{"compound": "K2VO2F3", "space_group": "Pnma", "system": "(101) surface, ending in 2 O over K, from the bulk band edges", "method": "HSE06", "E_vac − E_VBM [eV]": 7.34}
{"compound": "Ca4CeNp3N8", "space_group": "R-3m", "method": "r2SCAN", "net magnetic moment μ [μB/atom]": 0.56}
{"compound": "Nb₁₂IrAl₃", "space_group": "Pmmm", "method": "r2SCAN", "CIE 1976 lightness": 84, "a* value": 0.00, "CIELAB b*": 4, "CIELAB chroma C*": 4}
{"compound": "ZrAgZn", "space_group": "P63/mmc", "system": "(11-24) surface", "method": "r2SCAN", "electron work function [eV]": 3.97}
{"compound": "ScRu₂Si₂", "space_group": "I4/mmm", "method": "r2SCAN", "electric field gradient (EFG) V_zz at scandium nuclei [×10²¹ V/m²]": -4.11, "η of the EFG at Sc": 0.00, "modulus of the scandium nuclear quadrupole coupling e²Qq/h [MHz]": 21.9, "maximum scandium nuclear quadrupole resonance (NQR) frequency [MHz]": 4.69, "electric field gradient (EFG) V_zz at ruthenium nuclei [×10²¹ V/m²]": 7.51, "η of the EFG at Ru": 0.00}
{"compound": "RbLi6SbO6", "space_group": "R-3m", "method": "r2SCAN", "mean Bader basin volume V_Bader of Rb [Å^3]": 21.4, "mean Bader basin volume V_Bader of Li [Å^3]": 2.9, "mean Bader basin volume V_Bader of Sb [Å^3]": 9.2, "mean Bader basin volume V_Bader of O [Å^3]": 15.7}
{"compound": "SrNiSb", "space_group": "P6₃/mmc", "method": "r²SCAN+rVV10", "free-carrier plasma energy without interband screening [eV]": 3.99, "minimum Drude plasma frequency over polarization directions [eV]": 1.26, "lowest bulk plasmon energy [eV]": 12.59, "solar absorptivity of the opaque material [%]": 52, "fraction of daylight transmitted by a 10-nm-thick film [%]": 52, "spectral width of the indefinite-permittivity range [eV]": 0.33}
{"compound": "LaAlO₃ (lanthanum aluminate)", "space_group": "P-1", "method": "r2SCAN", "elastic stiffness constant C45 [GPa]": 4.0, "elastic stiffness constant C46 [GPa]": 3.7, "elastic stiffness constant C56 [GPa]": -7.6}
{"compound": "Tl2MnU2Se6", "space_group": "C2/m", "method": "r²SCAN+rVV10", "calculated band gap in the semiconducting spin channel [eV]": 2.05}
{"compound": "(210) VCoSi surface", "space_group": "Pnma", "system": "outermost layer Si, subsurface V, from the bulk band edges", "method": "r2SCAN", "E_vac − E_VBM [eV]": 4.87}
{"compound": "MoReGaC", "space_group": "P-3m1", "method": "PET-OMat-S (machine-learned potential)", "ΔH_f [eV/atom]": 0.08}
{"compound": "YHfGe₄", "space_group": "Amm2", "method": "r2SCAN", "D(E_F) with spin-orbit interaction [per eV per atom]": 0.25}
{"compound": "Fr₂NaBiBr₆", "space_group": "Fm-3m", "method": "r²SCAN+rVV10", "average volume per atom [A^3/atom]": 36.8}
{"compound": "(001) V₂PdPt₃ surface", "space_group": "Pmm2", "system": "outermost layer Pt, subsurface V and, on the other side, outermost layer Pt, subsurface V, Pt and Pd", "method": "r2SCAN", "surface energy γ̄ (mean of top and bottom surfaces) [J/m2]": 2.10, "isotropic part of the mean tensile surface stress [N/m]": 3.1}
{"compound": "amorphous Al51Y25Hf24 oxide", "method": "r²SCAN+rVV10", "remark": "a learned potential made the glass", "density [g/cm^3]": 5.517, "modulus of elasticity [GPa]": 135.398, "average cation CN": 5.524, "average bond distance [Å]": 2.042, "per-atom formation energy [eV/atom]": -3.524}
{"compound": "Ag₆SnSO₈", "space_group": "I4₁/amd", "method": "MACE-MPA-0 (machine-learned potential)", "average volume per atom [A^3/atom]": 15.3}
{"compound": "HfIrPt", "space_group": "Cmcm", "method": "r2SCAN", "reflectance at 450 nm [%]": 53, "reflectance at 550 nm [%]": 56, "reflectance at 633 nm [%]": 56, "reflectance at 650 nm [%]": 56}
{"compound": "VAu₅", "space_group": "P2/m", "system": "(001) plane strained biaxially by -0.75%", "method": "r2SCAN", "electronic density of states near the Fermi level (within about 0.4 eV) [states/eV per atom]": 0.477, "maximum phonon frequency at Γ (simulation cell) [cm^-1]": 189.0, "highest spin magnetic moment among all atomic sites [μ_B]": 2.665, "energy relative to the unstrained structure [meV per atom]": 0.749, "average in-plane stress (σ_xx + σ_yy)/2 (tensile > 0) [GPa]": -0.833}
{"compound": "cubic FeS₂ (100) with a cubic AlP (100) overlayer", "method": "r²SCAN+rVV10 with HSE06 band edges", "band offset VBM(AlP) − VBM(FeS₂) [eV]": 0.725, "band offset CBM(AlP) − CBM(FeS₂) [eV]": 0.751}
{"compound": "InSn₂Te₃", "space_group": "P-3m1", "method": "HSE06", "electronic density of states near the Fermi level (within about 0.2 eV) [states/eV per atom]": 0.301}
{"compound": "AuP", "space_group": "Imma", "method": "r2SCAN", "average vibrational frequency of the gold atoms [cm^-1]": 77, "average vibrational frequency of the phosphorus atoms [cm^-1]": 361}
{"compound": "SmIr₂Ge₂", "space_group": "P4/nmm", "method": "r2SCAN", "ε_2^inter(3 eV)": 11, "ε_2^inter(5 eV)": 8.6}
{"compound": "TlCuGaF₆", "space_group": "C2", "method": "r²SCAN+U", "ΔH_f [eV/atom]": -2.37}
{"compound": "Li₆SeO₆", "space_group": "R-3", "method": "r2SCAN", "number of 4p electrons per selenium atom in filled states": 1.4, "centre of gravity of the occupied Se 4p states with respect to the top of the valence band [eV]": -5.77, "number of 2p electrons per oxygen atom in filled states": 5.2, "centre of gravity of the occupied O 2p states with respect to the top of the valence band [eV]": -2.00}